{"compound": "tetragonal Li₂ICl", "space_group": "P4/mmm", "method": "r2SCAN meta-GGA", "remark": "doubtful: the cell and its end members may not have kept one structure", "E_mix (ref. LiCl and LiI, both Fm3̄m) [meV/atom]": 83.97}